LaV2O6(IO3) in Pbcm, interstitial La, in equilibrium with the phases into which the crystal would decompose by r2SCAN with HSE06 band edges (remark: further charges may be stable) -> E_form (E_F at midgap) 4.51 eV
MgHg2S3 in Cmc21, Hg vacancy, in the growth that favours it most by r2SCAN+rVV10 with HSE06 band edges (remark: further charges may be stable) -> E_form (E_F at midgap) 2.04 eV
BaSrAg2Te2F2 in P4mm, La on Ba's site, in the growth that favours it most by r2SCAN with HSE06 band edges (remark: further charges may be stable) -> E_form (E_F at midgap) 0.64 eV
CaMg3(CO3)4 in R32, #155, Li on the Ca site, in the growth that favours it most by r2SCAN with HSE06 band edges (remark: further charges may be stable) -> E_form (E_F at midgap) -0.55 eV
HgCd2SeS2 in Cmc21, #36, La on the Hg site, in the growth that favours it most by r2SCAN+rVV10 with HSE06 band edges -> E_form (E_F at midgap) 0.76 eV
TmAgSe2 (thulium silver selenide) in P212121, #19, Sr on the Ag site, in the growth that favours it most by r2SCAN with HSE06 band edges -> E_form (E_F at midgap) 1.63 eV
Rb2Na3ReO6 (rubidium sodium rhenium oxide) in C2/m, #12, Pr on the Na site, site 4h at 0 0.17 0.5, in the growth that favours it most by r2SCAN with HSE06 band edges (remark: further charges may be stable) -> E_form (E_F at midgap) -1.36 eV
Ag2BiSbSe4 in Imma, #74, Pr on the Bi site, in the growth that favours it most by r2SCAN with HSE06 band edges -> E_form (E_F at midgap) 0.22 eV
AuSbO3 in C2/m, #12, F on the O site, site 4i at 0.45 0 0.68, in equilibrium with the phases into which the crystal would decompose by r2SCAN with HSE06 band edges (remark: further charges may be stable; The perfect crystal gains by a distortion that a defect or a carrier set off in another calculation, so it is probably unstable at 0 K, and these numbers are for the undistorted form) -> E_form (E_F at midgap) 1.32 eV
W2O3(PO4)2 in Pnma, #62, O-site vacancy, site 4c at 0.33 0.25 0.52, in the growth that favours it most by r2SCAN with HSE06 band edges (remark: further charges may be stable) -> E_form (E_F at midgap) -1.23 eV
MgAu2F8 (magnesium gold fluoride) in P21/c, #14, O on the F site, site 4e at 0.07 0.1 0.19, in the growth that favours it most by r2SCAN with HSE06 band edges -> E_form (E_F at midgap) 2.15 eV
orthorhombic GeS, F on the S site, in the growth that favours it most by r2SCAN+rVV10 with HSE06 band edges -> E_form (E_F at midgap) 1.26 eV
Mg3HgSe4 (magnesium mercury selenide) in P-43m, #215, Hg on the Mg site, in the growth that favours it most by r2SCAN+rVV10 with HSE06 band edges (remark: further charges may be stable) -> E_form (E_F at midgap) 0.07 eV
AgGaSiSe4 in I-4, #82, vanadium on the Ga site, in the growth that favours it most by r2SCAN+rVV10 with HSE06 band edges -> E_form (E_F at midgap) 0.71 eV
Cd4SeS3 in Pmn21, In on Cd's site, site 4b at 0.24 0.66 0.98, in the growth that favours it most by r2SCAN+rVV10 with HSE06 band edges -> E_form (E_F at midgap) -0.51 eV
Ba5Re3O15Cl in P63cm, #185, K on the Ba site, site 6c at 0.26 0 0.24, in the growth that favours it most by r2SCAN with HSE06 band edges -> E_form (E_F at midgap) 0.94 eV
ZnGeAsP in Cc, #9, interstitial H atom, in the growth that favours it most by r2SCAN with HSE06 band edges -> E_form (E_F at midgap) 1.87 eV
CaYCuTeSe2 in Cmcm, #63, La on the Ca site, in the growth that favours it most by r2SCAN+rVV10 with HSE06 band edges -> E_form (E_F at midgap) 0.39 eV
CuAuGa2O4 in P-6m2, Cu on Au's site, in the growth that favours it most by r2SCAN with HSE06 band edges (remark: Its formation energy is below zero at every Fermi level, so either the crystal takes up this defect in bulk, or a competing phase that would limit it isn't listed) -> E_form (E_F at midgap) -0.66 eV
Zn2Sn2As3N in C2, #5, interstitial H atom, in the growth that favours it most by r2SCAN with HSE06 band edges -> E_form (E_F at midgap) 0.34 eV
BaMgO2 (barium magnesium oxide) in Cmcm, #63, N on the O site, site 4c at 0 0.69 0.25, in the growth that favours it most by r2SCAN with HSE06 band edges -> E_form (E_F at midgap) 1.17 eV
ZnGaAlO4 (zinc gallium aluminum oxide) in Imma, #74, Zn-site vacancy, in the growth that favours it most by r2SCAN with HSE06 band edges -> E_form (E_F at midgap) 3.00 eV
Sr2InTaO6 (strontium indium tantalum oxide) in C2/m, #12, Sr on the In site, in the growth that favours it most by r2SCAN with HSE06 band edges -> E_form (E_F at midgap) 0.28 eV
HgZnS2 (mercury zinc sulfide) in Pmn21, #31, La on the Hg site, in the growth that favours it most by r2SCAN with HSE06 band edges -> E_form (E_F at midgap) 0.90 eV